* tetragonal ordered In0.8Al0.2As in I-4, no. 82: DFT (PBEsol) unit cell volume 539.3 Å³, number of atoms in the cell 20
* orthorhombic TiIrPtAu in Pmmm, no. 47: DFT (PBEsol) cell volume V (Z = 1) 60.11 Å³
* BaCd2CTe in P3m1: vdW-DF-C09 unit cell volume (Z = 1) 126.0 Å³
* orthorhombic ordered AlAs0.75Sb0.25 in Amm2, no. 38: DFT (PBEsol) (remark: doubtful) unit cell volume 391.3 Å³, number of atoms in the cell 16, volume per atom 24.46 Å³